rubidium nickel aluminum oxide (RbNi2AlO6) (space group P-31m)
functional: r²SCAN+rVV10
density: 4.03 g/cm³
energy above competing phases: -21 meV/atom
cohesive energy: 4.93 eV/atom

rubidium lanthanum europium fluoride (RbLaEuF6) (space group P-6)
functional: r2SCAN
density: 5.74 g/cm³
energy above competing phases: 3 meV/atom
cohesive energy: 5.38 eV/atom

KNaSn2Bi2 intermetallic (space group P63mc), NM calculation
functional: r2SCAN
density: 5.52 g/cm³
cohesive energy: 2.46 eV/atom
states at Fermi level: 0.03 per eV per atom

cesium calcium nickel chloride (Cs2CaNiCl6) (space group P-6m2)
functional: r2SCAN
density: 3.20 g/cm³
energy above competing phases: 31 meV/atom
cohesive energy: 3.68 eV/atom